DFT results

With r²SCAN+SOC, we obtain for Cr5MnCo6 [Cmmm] a magnetic hardness parameter of 0.15 and a spin magnetisation of 1.63 T.

Calculations on Ni2Pd3Pt3 [Immm] with r²SCAN+SOC yield a magnetic hardness parameter of 2.07, a bound on the energy product of 34 kJ/m³ and a spin magnetisation of 0.41 T.